DFT results

Calculations on Hf3TiC2Si2 (space group No. 156) with r2SCAN+rVV10 yield a unit cell volume of 117.9 Å³ and a number of formula units Z of 1. With MACE-MPA-0 (machine-learned potential), we obtain for MgZnSe2 (space group No. 186) a unit cell volume of 204.0 Å³, a number of formula units Z of 2 and a volume per atom of 25.50 Å³. Calculations on Ge2HfSiN4O2 (space group No. 1) with PBE yield a unit cell volume of 151.5 Å³ and a number of formula units Z of 1. With r2SCAN+D4, we obtain for LiAg2La3O6 (space group No. 12) a unit cell volume of 452.9 Å³ and a number of formula units Z of 2. With HSE06, we obtain for NaCu2InTiSe4 (space group P-42m) a unit cell volume (9 atoms) of 245.0 Å³. With r2SCAN+rVV10, we obtain for CuSeS (space group No. 198) a unit cell volume of 208.6 Å³ and a number of atoms in the cell of 12. Calculations on RbMoI6 (space group No. 11) with r2SCAN+rVV10 yield a unit cell volume of 679.0 Å³, a number of formula units Z of 2 and a volume per atom of 42.44 Å³. With PET-OMAD-S (machine-learned potential), we obtain for W3Mo5 (space group No. 5) a unit cell volume of 247.7 Å³, a number of formula units Z of 2 and a volume per atom of 15.48 Å³. With rVV10, we obtain for PdNiP (space group No. 189) a unit cell volume (9 atoms) of 118.1 Å³. With r²SCAN, we obtain for Ta3N2 (space group No. 150) a unit cell volume of 737.4 Å³, a number of atoms in the cell of 60 and a volume per atom of 12.29 Å³. With PET-MAD-S 1.6 (machine-learned potential), we obtain for InGa2As3 (space group I-4m2) a unit cell volume of 295.7 Å³ and a number of formula units Z of 2. Calculations on K2AgCuF6 (space group No. 127) with r²SCAN yield a unit cell volume of 298.2 Å³, a number of formula units Z of 2 and a volume per atom of 14.91 Å³. Calculations on Sn3Se4 (space group No. 55) with PET-MAD-S 1.6 (machine-learned potential) (remark: doubtful: it relaxed to a cell whose proportions differ from the given one's by over 8%) yield a unit cell volume (14 atoms) of 423.8 Å³. With PBEsol, we obtain for Li2Hf3ZrN6 (space group No. 8) (remark: doubtful: it relaxed to a cell whose proportions differ from the given one's by over 8%) a unit cell volume of 275.0 Å³ and a number of atoms in the cell of 24. Calculations on rutile tin dioxide (space group No. 136) with PBEsol+D3(BJ) yield a unit cell volume of 74.39 Å³ and a number of atoms in the cell of 6. Calculations on BaAg2S2 (space group No. 139) with SevenNet-0 (machine-learned potential) yield a unit cell volume (10 atoms) of 232.1 Å³. With PET-OMat-S (machine-learned potential), we obtain for WMoO6 (space group No. 74) a unit cell volume of 458.6 Å³, a number of atoms in the cell of 32 and a volume per atom of 14.33 Å³. Calculations on Cs3In2Cl7 (space group No. 139) with r2SCAN+rVV10 yield a unit cell volume (24 atoms) of 795.8 Å³. With LDA, we obtain for Pb2ZrTiO6 (PZT 50/50) (space group No. 25) a unit cell volume (10 atoms) of 131.7 Å³. With r²SCAN, we obtain for RuAu5 (space group C2/m) a unit cell volume of 202.5 Å³, a number of formula units Z of 2 and a volume per atom of 16.87 Å³. With r²SCAN, we obtain for La2Au12Ga7 (space group No. 174) a unit cell volume (21 atoms) of 399.8 Å³. Calculations on Cs2Rb2Ni3In5 (space group No. 164) with r²SCAN yield a unit cell volume of 538.6 Å³ and a number of formula units Z of 1. Calculations on La6CoPtAu2 (space group No. 14) with r²SCAN yield a unit cell volume (20 atoms) of 607.0 Å³ and a volume per atom of 30.35 Å³. With MACE-MPA-0 (machine-learned potential), we obtain for ZrRh5 (space group No. 65) a unit cell volume (Z = 2) of 181.3 Å³.